DFT results

HSE06 hybrid DFT run on BaAuBi (P63/mmc) finished: calculated band gap = 0.0 eV
HSE06 hybrid DFT run on RbBiO3 (Cmcm) finished: calculated band gap = 2.0 eV
r2SCAN meta-GGA run on Ni10Ge2SbO16 (R-3m) finished: calculated band gap = 0.0 eV
r²SCAN+SOC run on Nb2SSeTe2 (P3m1), same cell size and shape as Mo2SSeTe2 finished: calculated band gap = 0.0 eV
HSE06 hybrid DFT run on Zr2InN MAX phase, biaxially strained by -1.5% in the (0001) plane finished: calculated band gap = 0.0 eV
WC run on InGa2As3 (Pmm2) finished: calculated band gap = 0.0 eV
r²SCAN+rVV10 run on InBiPo (Pnma) finished: calculated band gap = 0.3 eV
HSE06 hybrid DFT run on orthorhombic Ti3Sn, (001) biaxial strain, ε∥ = -4.5%, ε⊥ = 0 finished: calculated band gap = 0.0 eV
HSEsol+SOC run on TiTa2Al2 (P4/mbm) finished: calculated band gap = 0.0 eV
DFT-LDA run on CsHTe (P21/m), at 0.5 gigapascals finished: calculated band gap = 2.2 eV
HSE06 hybrid DFT run on Ca4Y3ScTe8 (R-3m) finished: calculated band gap = 0.0 eV
HSE06 hybrid DFT run on ZnBeSi2N4 (Pc) finished: calculated band gap = 6.1 eV